Simulation summary

r2SCAN+rVV10 with HSE06 band edges predicts that the BeTe(110)/AlGaAs2(112) [zincblende (110)] heterointerface, coincidence cell 2 (remark: not checked against measurements) has a barrier height for holes going from the film to the substrate of -0.07 eV and a barrier height for electrons going from the substrate to the film of 0.56 eV.
r2SCAN+rVV10 with HSE06 band edges gives the Si2CN4(100)/TiO2(100) (P42/mnm) heterointerface a barrier height for holes going from the film to the substrate of 0.975 eV and a barrier height for electrons going from the substrate to the film of 3.37 eV.